compound, symmetry, system, functional, remark, result
wurtzite zinc oxide, P63mc, (Si_Zn–V_O) defect complex, r2SCAN, -, metastable charge-state transition level (+3/+2) referenced to the VBM 0.20 eV
monoclinic zirconia, P21/c, (Cl_O–V_Zr) defect complex, HSE06, Cl_O–v_Zr(0) can rearrange into a lower defect; the host may rearrange around Cl_O–v_Zr(0); Cl_O–v_Zr can rearrange into a lower defect, metastable acceptor ionization energy (0/-1) 1.35 eV; metastable charge-state transition level (0/-1) under the CBM 3.86 eV
α-quartz silica, P3221, V_O, HSE06, -, metastable charge-state transition level (+2/+1) referenced to the VBM 3.26 eV; metastable charge-state transition level (+2/+1) under the CBM 4.52 eV; metastable charge-state transition level (+1/0) referenced to the VBM 1.64 eV; metastable donor ionization energy (+1/0) 6.14 eV
beta-Si3N4, P63/m, C on Si's site, r2SCAN, C_Si(-4) can rearrange into a lower defect; some electrons of C_Si(-4) may be the host's own; C_Si(-4) may not be converged, metastable charge-state transition level (-3/-4) referenced to the VBM 4.77 eV
beta-Ga2O3, C2/m, S on O's site next to Ti on Ga's site, r2SCAN, S_O–Ti_Ga(+5) may not be converged, metastable charge-state transition level (+5/+4) referenced to the VBM 0.42 eV
zinc-blende ZnSe, F-43m, (Li_Zn–N_Se) defect complex, HSE06, the host may rearrange around Li_Zn–N_Se(+1), metastable charge-state transition level (+1/0) referenced to the VBM 0.39 eV; metastable donor ionization energy (+1/0) 2.02 eV
HZO, Pc, "(Al_Zr–Y_Zr) defect complex, ordered alloy", r2SCAN, -, metastable acceptor ionization energy (0/-1) 0.61 eV; metastable charge-state transition level (-1/-2) referenced to the VBM 0.56 eV
IGZO, P2/m, "(N_O–V_O) defect complex, ordered alloy", r2SCAN, N_O–v_O(+6) may not be converged, metastable charge-state transition level (+6/+5) referenced to the VBM -0.35 eV
zirconium silicate, I41/amd, (V_O–V_Si) defect complex, HSE06, v_O–v_Si can rearrange into a lower defect, metastable acceptor ionization energy (0/-1) 2.48 eV; metastable charge-state transition level (0/-1) under the CBM 3.97 eV; metastable charge-state transition level (-1/-2) referenced to the VBM 2.26 eV; metastable charge-state transition level (-1/-2) under the CBM 4.19 eV
sapphire (alumina), -, (N_O–H_i) defect complex, HSE06, N_O–H_i(+4) may not be converged; the host may rearrange around N_O–H_i(+4), metastable charge-state transition level (+4/+3) referenced to the VBM 0.63 eV; metastable charge-state transition level (+4/+3) under the CBM 7.48 eV
rutile GeO2, P42/mnm, N on O's site, PBE0, -, metastable charge-state transition level (+3/+2) referenced to the VBM 0.93 eV; metastable charge-state transition level (+2/+1) referenced to the VBM 1.00 eV
diamond (carbon), -, (Al_C–C_i) defect complex, r2SCAN, -, metastable charge-state transition level (+1/0) referenced to the VBM 0.62 eV
cubic gallium arsenide, -, (Sn_Ga–V_As) defect complex, r2SCAN, Sn_Ga–v_As can rearrange into a lower defect, metastable charge-state transition level (+2/+1) referenced to the VBM 0.49 eV; metastable charge-state transition level (+1/0) referenced to the VBM 0.33 eV
cubic yttrium oxide, Ia-3, (Si_Y–H_i) defect complex, HSE06, -, metastable charge-state transition level (+2/+1) referenced to the VBM 4.62 eV; metastable charge-state transition level (+2/+1) under the CBM 1.04 eV; metastable charge-state transition level (+1/0) referenced to the VBM 2.50 eV; metastable donor ionization energy (+1/0) 3.16 eV; metastable acceptor ionization energy (0/-1) 5.23 eV; metastable charge-state transition level (0/-1) under the CBM 0.43 eV
α-beryllium oxide, -, (V_O–H_i) defect complex, HSE06, the atom fills the vacancy, metastable charge-state transition level (+1/0) referenced to the VBM 7.39 eV; metastable donor ionization energy (+1/0) 2.18 eV
4H-silicon carbide, -, (C_Si–O_i) defect complex, r2SCAN, C_Si–O_i(+1) can rearrange into a lower defect; C_Si–O_i can rearrange into a lower defect, metastable charge-state transition level (+2/+1) referenced to the VBM -0.29 eV